DFT results

DFT-HSE06 gives cubic BAs (space group F-43m) a computed lowest direct bandgap of 4.12 eV, a computed band gap with SOC of 1.75 eV, a mass per unit volume of 5.24 g/cm^3 and a formation energy with respect to competing phases of 14 meV per atom. Experiment gives it a smallest direct gap of 4.12 eV (298 K, ellipsometry), a band gap of 1.82 eV (zincblende) and a density of 5.22 g/cm³ (zincblende, 300 K).